{"compound": "LaTaO4", "space_group": "Cmc21", "system": "O vacancy, site 4a at 0 0.09 0.58", "method": "DD-RSH-CAM", "remark": "further charges may be stable; The perfect crystal gains by a distortion that a defect or a carrier set off in the larger supercell, so it is probably unstable at 0 K, and these numbers are for the undistorted form", "300 K emission peak width (FWHM) for capture of a VBM hole by the +1 charge state [eV]": 0.69}
{"compound": "In2Al2B3N7", "space_group": "Imm2", "method": "r²SCAN", "lattice parameter a [angstrom]": 2.913, "b-axis length [angstrom]": 2.922, "c-axis lattice parameter [angstrom]": 31.23, "density ρ [g/cc]": 5.173, "mean NN distance [angstrom]": 1.783}
{"compound": "KLaNaO₅Ta", "space_group": "P4/nmm, No. 129", "method": "r²SCAN", "atomic volume [Å³ per atom]": 15.5}
{"compound": "La₃S₂Se", "space_group": "Immm, No. 71", "method": "r²SCAN+rVV10", "EFG tensor eigenvalue V_zz for Se [×10²¹ V/m²]": -1.78, "(V_xx − V_yy)/V_zz at the Se site": 0.33, "EFG tensor eigenvalue V_zz for S [×10²¹ V/m²]": 0.49, "(V_xx − V_yy)/V_zz at the S site": 0.14, "unsigned quadrupole coupling constant (QCC) of S [MHz]": 0.821, "max. NQR freq. (S) [MHz]": 0.412}